Calculated properties

r2SCAN+rVV10 shifted to the HSE06 gap run on Rb2Tb2NpS6 (space group C2/m) finished: long-wavelength limit of the optical refractive index n∞ = 2.09, electronic dielectric constant = 4.35, index of refraction n for 589 nm light = 2.17, static electronic birefringence = 0.151, birefringence at 589 nm = 0.185, Abbe's number = 17
r2SCAN+rVV10 shifted to the HSE06 gap run on YbCs2Br4 (space group #139) finished: long-wavelength limit of the optical refractive index n∞ = 1.68, electronic dielectric constant = 2.81, index of refraction n for 589 nm light = 1.71, static electronic birefringence = 0.014, birefringence at 589 nm = 0.024, Abbe's number = 22
r2SCAN+U shifted to the HSE06 gap run on Fe2OF3 (space group #8) finished: long-wavelength limit of the optical refractive index n∞ = 1.86, electronic dielectric constant = 3.47, index of refraction n for 589 nm light = 1.88, static electronic birefringence = 0.295, birefringence at 589 nm = 0.384, direct-transition absorption onset at α = 1 × 10⁴ cm⁻¹ = 1.62 eV
r2SCAN+rVV10 shifted to the HSE06 gap run on ordered Cs0.5Rb0.5NH2 (space group #6) finished: long-wavelength limit of the optical refractive index n∞ = 1.65, electronic dielectric constant = 2.74, index of refraction n for 589 nm light = 1.69, static electronic birefringence = 0.074, birefringence at 589 nm = 0.099, Abbe's number = 28
r2SCAN shifted to the HSE06 gap run on YbB4O7 (space group #31) finished: long-wavelength limit of the optical refractive index n∞ = 1.73, electronic dielectric constant = 2.99, index of refraction n for 589 nm light = 1.74, static electronic birefringence = 0.006, birefringence at 589 nm = 0.006, Abbe's number = 73
r2SCAN shifted to the HSE06 gap run on lithium borohydride (space group #40) finished: long-wavelength limit of the optical refractive index n∞ = 1.57, electronic dielectric constant = 2.47, index of refraction n for 589 nm light = 1.59, static electronic birefringence = 0.003, birefringence at 589 nm = 0.003, Abbe's number = 48
r2SCAN+rVV10 shifted to the HSE06 gap run on CeKCsS3 (space group #15) finished: long-wavelength limit of the optical refractive index n∞ = 2.10, electronic dielectric constant = 4.42, index of refraction n for 589 nm light = 2.39, static electronic birefringence = 0.211, birefringence at 589 nm = 0.393, direct-transition absorption onset at α = 1 × 10⁴ cm⁻¹ = 2.32 eV
r2SCAN+rVV10 shifted to the HSE06 gap run on RbLi2PaBr8 (space group C2/m) finished: long-wavelength limit of the optical refractive index n∞ = 1.75, electronic dielectric constant = 3.07, index of refraction n for 589 nm light = 1.82, static electronic birefringence = 0.046, birefringence at 589 nm = 0.072, direct-transition absorption onset at α = 1 × 10⁴ cm⁻¹ = 2.84 eV
r2SCAN shifted to the HSE06 gap run on Y3CuSnS7 (space group P63) finished: long-wavelength limit of the optical refractive index n∞ = 2.59, electronic dielectric constant = 6.71, index of refraction n for 589 nm light = 2.77, static electronic birefringence = 0.019, birefringence at 589 nm = 0.036, direct-transition absorption onset at α = 1 × 10⁴ cm⁻¹ = 2.77 eV
r2SCAN+U shifted to the HSE06 gap run on PaFe2MgO6 (space group #146) finished: long-wavelength limit of the optical refractive index n∞ = 2.14, electronic dielectric constant = 4.60, index of refraction n for 589 nm light = 2.24, static electronic birefringence = 0.019, birefringence at 589 nm = 0.012, direct-transition absorption onset at α = 1 × 10⁴ cm⁻¹ = 3.09 eV
r2SCAN+rVV10 shifted to the HSE06 gap run on ordered W0.5Mo0.5S2 (space group #35) finished: long-wavelength limit of the optical refractive index n∞ = 3.34, electronic dielectric constant = 11.2, index of refraction n for 589 nm light = 4.04, static electronic birefringence = 0.765, birefringence at 589 nm = 1.489, direct-transition absorption onset at α = 1 × 10⁴ cm⁻¹ = 2.18 eV
r2SCAN shifted to the HSE06 gap run on LiBi3S5 (space group C2/m) finished: long-wavelength limit of the optical refractive index n∞ = 3.34, electronic dielectric constant = 11.2, index of refraction n for 589 nm light = 4.13, static electronic birefringence = 0.245, birefringence at 589 nm = 0.535, direct-transition absorption onset at α = 1 × 10⁴ cm⁻¹ = 1.92 eV